Calculated properties

## C19H16N4O (Cc)
r2SCAN+rVV10 results
principal component of the electric field gradient at the oxygen site: -12.8 ×10²¹ V/m²
O-site field-gradient asymmetry parameter: 0.63
magnitude of CQ(O): 7.94 MHz
highest ν_NQR(O): 2.23 MHz

## Sc4Mg3In2 (P-3m1)
r2SCAN results
elastic shear modulus: 40.1 GPa
Young's modulus E: 98.3 GPa
Poisson's ratio ν: 0.23
ρ: 3.88 g/cm^3
bulk modulus: 59.6 GPa
universal elastic anisotropy index: 0.81

## NaDySe2 (R-3m), electrons
r2SCAN+SOC results
S at carrier concentration 1e+18 cm⁻³ and T = 900 K: -673 uV/K
S at carrier concentration 1e+19 cm⁻³ and T = 900 K: -476 uV/K
S at carrier concentration 1e+20 cm⁻³ and T = 900 K: -281 uV/K
S at carrier concentration 1e+21 cm⁻³ and T = 900 K: -115 uV/K

## Ba2HfSe4 (P4_2/ncm)
r2SCAN results
net magnetic moment μ: 0.00 μB/atom

## Mg2GaPN4 (Pmn2_1)
r2SCAN+rVV10 results
computed width of the largest electronic gap close to EF: 3.095 eV
computed energy gap between occupied and unoccupied states: 3.095 eV

## TaMn (Pm-3m)
PBEsol results
bulk modulus B: 260 GPa

## CaWB4 (Pbam)
r2SCAN results
average Bader volume per Ca atom: 10.9 Å^3
average Bader volume per W atom: 13.6 Å^3
average Bader volume per B atom: 9.7 Å^3

## Al4SiO8 (C2/m), P on Si's site
HSE06 results
remark: further charges may be stable
transition level (−/+) above Ev: 4.90 eV
transition level (−/+) below Ec: 1.73 eV

## amorphous Zn0.53Sn0.39Ga0.08O1.43
r2SCAN results
remark: a learned potential made the glass
static dielectric constant: 15.735

## FrMnFeF6 (Imma)
r2SCAN+U results
m*_DOS (electrons): 8.0 m₀
effective density of states at the conduction band edge at 300 K: 5.7e+20 per cm³
separation between the lowest conduction band and the next one of the same spin: 0.01 eV
exchange splitting between the conduction band minima of the two spin channels: 2.64 eV
hole effective mass: 2.5 m₀
hole density-of-states effective mass: 1.9 m₀

## Bi14Mo5O36 (C2), Mo-on-Bi antisite defect, growth environment most conducive to this defect, lattice site 4c (0.24, 0.0, 0.81)
r2SCAN with HSE06 band edges results
remark: further charges may be stable
formation energy at the VBM for charge state -3: 12.91 eV

## K5CuAs2 (R-3m)
PBEsol results
lowest Γ-point phonon frequency excluding acoustic modes (imaginary reported as negative): 49.96 cm⁻¹

## Fr2BeTe2 (Ibam)
r2SCAN+rVV10 results
phonon cutoff frequency: 433 cm⁻¹

## CuGa2AsS2 (I-4m2), electrons
HSE06+SOC results
S at carrier concentration 1e+18 cm⁻³ and T = 300 K: -259 uV/K
S at carrier concentration 1e+19 cm⁻³ and T = 300 K: -99 uV/K
S at carrier concentration 1e+20 cm⁻³ and T = 300 K: -28 uV/K

## Ba2N2Cl (C2/c)
r2SCAN results
lowest Γ-point phonon frequency excluding acoustic modes (imaginary reported as negative): 64.86 cm⁻¹

## CsAgZrSe2S (P2_1/m)
r2SCAN+rVV10 results
conduction-band effective mass along b: 0.39 m₀
effective electron mass at 8° to the a* axis: 1.7 m₀
me* (8° from [001]): 4.2 m₀

## YNi2Ga2 (I4/mmm)
r2SCAN results
nearest-neighbour Ni–Ni distance: 2.30 Å
minimum Ni–Ga interatomic distance: 2.40 Å
minimum Y–Ni interatomic distance: 3.07 Å

## Co5PdMn2 (R3m)
PBEsol results
net magnetic moment μ: 1.04 μB/atom

## Cu3NbSeS3 (R3m)
HSE06 results
computed band gap: 2.47 eV

## Fr2PoS2 (Cmc2_1)
r2SCAN+rVV10 results
principal component of the electric field gradient at the polonium site: -227 ×10²¹ V/m²
Po-site field-gradient asymmetry parameter: 0.13
principal component of the electric field gradient at the sulfur site: 19.1 ×10²¹ V/m²
S-site field-gradient asymmetry parameter: 0.09
magnitude of CQ(S): 32.1 MHz
highest ν_NQR(S): 16.1 MHz

## Co(H3PO4)2(H2PO4)2 (P-1)
r2SCAN+U+rVV10 results
saturation magnetization: 0.12 T

## NaTlIn2I4 (P2/m)
r2SCAN results
r²SCAN bandgap excluding SOC: 1.65 eV

## Nb6PtCu (Pm-3)
r2SCAN results
unscreened intraband plasma energy: 3.50 eV
first (lowest) plasmon energy: 16.65 eV
−ε′/ε″ (633 nm): 0.25
percentage of solar radiation absorbed by an opaque slab: 31 %
luminous transmittance of a 10 nm thick film: 14 %
average interband ε₂ between 800 and 2500 nm: 73

## Rb3SnBr6 (R-3)
r2SCAN+rVV10 results
band gap pressure coefficient: -319 meV/GPa
computed bandgap volume deformation potential αV: 2.04 eV
computed V(∂Eg^dir/∂V): 1.72 eV
bulk modulus: 6.4 GPa

## SrZnTeO5 (C2/c), electrons
HSE06+SOC results
S at carrier concentration 1e+18 cm⁻³ and T = 300 K: -366 uV/K
S at carrier concentration 1e+19 cm⁻³ and T = 300 K: -179 uV/K
S at carrier concentration 1e+20 cm⁻³ and T = 300 K: -53 uV/K

## C10H16ClNO4 (P21/m)
r2SCAN+rVV10 results
effective electron mass in the a direction: 0.97 m₀
conduction-band effective mass along b: 17 m₀

## MgZrTiO5 (Cmc2_1), Sb incorporated on the Ti sublattice, site fraction 1/6
LDA results
total magnetization of the cell: 0.999 Bohr magnetons
max. atomic spin moment ms: 0.230 Bohr magnetons

## GdY2N3 (P-3m1)
r2SCAN results
ΔEf: -1.90 eV per atom

## Sr3Ca7Zn4 (C2/m)
r2SCAN results
convex hull distance ΔE_hull: 58 meV atom⁻¹
cohesive energy: 1.94 eV per atom
ρ: 2.69 g/cm^3

## BaMg2As2(0001) [P-3m1]/tellurium dioxide (110) [P4_12_12]
r2SCAN+rVV10 results
interfacial work of separation: 0.925 J/m²
minimum interfacial distance: 1.92 Å
dipole-induced potential shift at the interface: -0.124 eV

## NiPd3Au4 (I4/mmm)
r2SCAN results
absolute value of the spin moment μS at the Ni site (SOC included): 1.07 Bohr magnetons

## C7H14AgF3O3S4Si (P2_1)
r2SCAN+rVV10 results
elastic shear modulus: 6.1 GPa
Young's modulus E: 15.6 GPa
Poisson's ratio ν: 0.27
ρ: 2.09 g/cm^3
bulk modulus: 11.0 GPa
universal elastic anisotropy index: 0.37